First-principles data

AsCdKNaSbZn in P3m1, trigonal
functional: HSE06
theoretical bandgap energy: 0.80 eV

hexagonal Ti<sub>3</sub>Al(0001) on top of cubic ScPd<sub>3</sub>(111)
functional: r²SCAN+rVV10
ideal work of separation (W<sub>sep</sub>): 4.45 J m-2
shortest nearest-neighbour distance across the interface: 2.68 angstrom
contact potential difference Φ(film) − Φ(substrate): -0.108 eV

O<sub>2</sub>RbY in R-3m, rhombohedral, vacant rubidium site (Vac<sub>Rb</sub>)
functional: r²SCAN with HSE06 band edges
remark: further charges may be stable
(0/-) defect level above the top of the valence band: 0.88 eV
(0/-) defect level below the bottom of the conduction band: 4.28 eV

IrO<sub>2</sub> (iridium oxide) in Pa-3, cubic
functional: r2SCAN
Ir 5d orbital occupancy per atom: 6.8
occupied Ir 5d band centre relative to E<sub>F</sub>: -3.64 eV
O 2p orbital occupancy per atom: 4.8
occupied O 2p band centre relative to E<sub>F</sub>: -5.54 eV

Sr2CaAl2P4 in C2/m, at 600 K
functional: r2SCAN
percentage ratio of third-order to harmonic forces under classical thermal sampling: 26
percentage of the inverse lifetime of heat-carrying phonons due to four-phonon collisions: 13
percentage of κ<sub>lat</sub> carried by phonon coherences: 11

NiBr<sub>2</sub> (nickel(II) bromide) in R-3m, rhombohedral
functional: r²SCAN+U+rVV10
largest phonon frequency in the Brillouin zone: 237 1/cm
maximum longitudinal phonon frequency at the Gamma point: 234 1/cm
phonon band centre: 140 1/cm
Debye temperature Θ<sub>D</sub> based on the mean phonon frequency ⟨ω⟩: 269 K
largest phonon DOS gap: 11 1/cm
ZPE: 26.1 meV per atom

F<sub>6</sub>HgScTl in P312, trigonal
functional: r2SCAN
average Bader charge of Tl: 0.93 e
average Bader charge of Hg: 1.34 e
average Bader charge of Sc: 2.24 e
average Bader charge of F: -0.75 e

CaBe2Ge2-type GdIr<sub>2</sub>Si<sub>2</sub>
functional: PBEsol
a-axis resistivity at 300 K: 35 micro-ohm cm
electrical resistivity along the c axis at 300 K: 120 micro-ohm cm

cubic FeCo(110) on top of rhombohedral MoS<sub>2</sub>(0001)
functional: r²SCAN+rVV10
remark: this method failed a lab check: work of separation
ideal work of separation (W<sub>sep</sub>): 1.36 J m-2

Ba2GaBiP in P21/m
functional: r²SCAN+rVV10
occupied Bi 6s band centre relative to E<sub>F</sub>: -11.08 eV
Bi 6p orbital occupancy per atom: 4.0
occupied Bi 6p band centre relative to E<sub>F</sub>: -2.38 eV
P 3p orbital occupancy per atom: 4.5
occupied P 3p band centre relative to E<sub>F</sub>: -2.26 eV

NaTl3Ce2Se6 in C2/m
functional: r²SCAN+rVV10 shifted to the HSE06 gap
theoretical E<sub>onset</sub> − E<sub>g</sub>: 0.37 eV
direct-transition absorption onset at α = 10 × 10⁴ cm⁻¹: 1.94 eV
linear absorption coefficient (direct transitions, 589 nm): 20 per μm
ideal solar cell efficiency for a 0.5 μm thick absorber with direct absorption only: 23.2 %

MnO<sub>3</sub>V in P-1, triclinic
functional: r²SCAN+U
paramagnetic Curie temperature θ<sub>p</sub>: -66 K
observed: Curie-Weiss temperature = -430 K (MnO3V I, triclinic distorted ilmenite, dc susceptibility)

KLaSeTe in R3m, rhombohedral
functional: r²SCAN+rVV10
abs(C<sub>Q</sub>) for La: 16.5 MHz
highest La NQR frequency: 3.53 MHz
tellurium electric field gradient (V<sub>zz</sub>): 1.77 ×10²¹ V/m²
η<sub>Q</sub>(Te): 0.00
selenium electric field gradient (V<sub>zz</sub>): -0.195 ×10²¹ V/m²
η<sub>Q</sub>(Se): 0.00

SbSc<sub>2</sub>Te in P4/mmm, tetragonal
functional: PBEsol
lowest Γ-point phonon frequency excluding acoustic modes (imaginary reported as negative): 48.00 1/cm
phonon-limited basal-plane resistivity at 300 K: 26.65 micro-ohm cm
ρ<sub>ph</sub>(300 K) along c: 23.16 micro-ohm cm
total EPC strength λ: 0.310
mean free path l<sub>e</sub> of conduction electrons at 300 K: 6.863 nm

Cu<sub>3</sub>MgO<sub>4</sub> in Cmmm, orthorhombic
functional: TPSS
remark: doubtful: it includes the strain energy of another functional's geometry
formation energy: -1.02 eV/atom

Al<sub>2</sub>MgSe<sub>4</sub> in R-3m, rhombohedral, substitutional lithium impurity at the magnesium site (Li<sub>Mg</sub>), under the most favorable growth conditions for the defect
functional: r²SCAN+rVV10 with HSE06 band edges
remark: further charges may be stable
formation energy (charge 0, Fermi level at VBM): 1.06 eV
formation energy (charge -1, Fermi level at VBM): 1.70 eV

AlSb/Hg<sub>0.1875</sub>Zn<sub>0.5</sub>Mg<sub>0.3125</sub>S<sub>0.1875</sub>Te<sub>0.8125</sub> heterojunction, pseudomorphic on AlSb(110)
functional: HSE06 with spin–orbit coupling
valence band offset E<sub>v</sub>(first layer) − E<sub>v</sub>(second layer): 0.580 eV
theoretical E<sub>g</sub>(first layer): 1.54 eV
theoretical E<sub>g</sub>(second layer): 1.47 eV

AsCeNSn in R-3m, rhombohedral
functional: r²SCAN+rVV10
mean atomic volume: 21.9 Å³ per atom

O<sub>6</sub>PaRa<sub>3</sub> in R-3, rhombohedral
functional: r2SCAN
formation energy: -3.01 eV/atom

Ba5In2 in C2/c
functional: r2SCAN
formation energy relative to the convex hull: 35 meV per atom
cohesive energy (E<sub>coh</sub>): 2.50 eV/atom
calculated density: 4.47 g/cm^3

F<sub>8</sub>H<sub>2</sub>PdRb in P-1, triclinic
functional: r2SCAN
magnetic moment: 0.08 μB per atom

TiZnGe in P4/nmm
functional: r2SCAN
mean atomic volume: 15.4 Å³ per atom

PtSe2 on SnS2
functional: r²SCAN+rVV10
E<sub>bind</sub>: 13.25 meV/Å^2
interfacial distance: 3.447 angstrom
interlayer dipole step: 0.037 eV

F<sub>7</sub>Li<sub>3</sub>Pb in Cm, monoclinic
functional: r2SCAN
formation energy relative to the convex hull: 71 meV per atom
cohesive energy (E<sub>coh</sub>): 3.91 eV/atom
calculated density: 4.78 g/cm^3
ΔH<sub>f</sub> (incl. SOC): -2.635 eV/atom

HfZrO<sub>4</sub> (HZO) in Pc, monoclinic, substitutional strontium impurity at the hafnium site next to a substitutional titanium impurity at the hafnium site (Sr<sub>Hf</sub>–Ti<sub>Hf</sub>), alloy with ordered site occupancy
functional: HSE06
remark: the host may rearrange around Sr_Hf–Ti_Hf(0)
binding energy (Sr<sub>Hf</sub><sup>×</sup> + Ti<sub>Hf</sub><sup>×</sup> ⇌ (Sr<sub>Hf</sub>-Ti<sub>Hf</sub>)<sup>×</sup>, > 0 is attractive): 0.72 eV

IrMo<sub>2</sub>V<sub>5</sub> in I4/mmm, tetragonal
functional: r2SCAN
V 3d PDOS at E<sub>F</sub> (states/eV/V atom): 0.46
Mo 4d PDOS at E<sub>F</sub> (states/eV/Mo atom): 0.33
Ir 5d PDOS at E<sub>F</sub> (states/eV/Ir atom): 0.16

Ge<sub>2</sub>Pt<sub>2</sub>RhY in P-3m1, trigonal
functional: r2SCAN
formation energy: -0.87 eV/atom

K2NiF4-type calcium orthogermanate in I4/mmm, tetragonal, O 1s core level, reference: IrO2, in space group 136
functional: r2SCAN
core-electron binding energy (CEBE) measured from the VB top: 528.42 eV
core-electron binding energy shift (ΔCEBE): -1.58 eV
initial-state contribution to the binding energy shift: -3.47 eV
final-state relaxation component of ΔBE: 1.89 eV

amorphous W60B40
functional: r2SCAN
remark: a learned potential made the glass
ρ (Kubo-Greenwood, 300 K): 163 micro-ohm cm

Ca<sub>2</sub>IrLa<sub>2</sub> in P4/mmm, tetragonal
functional: r2SCAN
formation energy: -0.38 eV/atom

Tl2SnI4 in Cmmm
functional: r²SCAN+rVV10
Tl 6s orbital occupancy per atom: 2.0
DOS-weighted average of E − E<sub>VBM</sub> over occupied Tl 6s states: -4.32 eV
Tl 6p orbital occupancy per atom: 1.0
Sn 5s orbital occupancy per atom: 2.0
DOS-weighted average of E − E<sub>VBM</sub> over occupied Sn 5s states: -5.53 eV
Sn 5p orbital occupancy per atom: 1.6

Ca<sub>2</sub>Mg<sub>3</sub>Pd<sub>4</sub> in Cmce, orthorhombic
functional: r2SCAN
theoretical bandgap energy: 0.00 eV